Calculations on RuMg4Y9 (P6_3/mmc, no. 194) with DFT-r2SCAN yield a states at the Fermi level per eV per atom of its element (Y 4d) of 0.94 and a states at the Fermi level per eV per atom of its element (Ru 4d) of 0.25.
With DFT-r2SCAN, we obtain for CuPdCaSi2 (I-4m2, no. 119) an interband ε2 (3 eV) of 8.6 and an interband ε2 (5 eV) of 6.7.
With DFT-PBEsol, we obtain for aluminum sulfide (Cm, no. 8) (remark: doubtful: it relaxed to a cell whose proportions differ from the given one's by over 8%) a volume of 21.3 Å³ per atom.
Calculations on SnGeTe2 (Pm, no. 6) (at 300 K) with r²SCAN+rVV10 yield a lattice thermal conductivity of 2.4 W/(m K), an isotopically pure lattice thermal conductivity of 2.5 W/(m K), a lattice thermal conductivity in 100 nm grains of 2.1 W/(m K), a lattice thermal diffusivity of 1.8 mm²/s, an isochoric heat capacity of 1.35 MJ/(m³ K) and a heat capacity weighted anharmonic linewidth percent of frequency of 2.4.
With r²SCAN+rVV10, we obtain for PdRb4P2Se8 (P-1, no. 2) a volume of 30.8 Å³ per atom.
Calculations on chromium aluminum carbide MAX phase with rVV10 yield a bulk modulus of 175 GPa. When it is measured, the bulk modulus is 138 GPa (sound velocities).
Calculations on Si2BP (Pmm2, no. 25) with DFT-r2SCAN yield a density of 2.61 g/cm³, an energy above competing phases of 187 meV/atom and a cohesive energy of 4.78 eV/atom.
Calculations on VCrNaCl6 (P-31c, no. 163) with DFT-HSE06 yield a calculated band gap of 1.97 eV.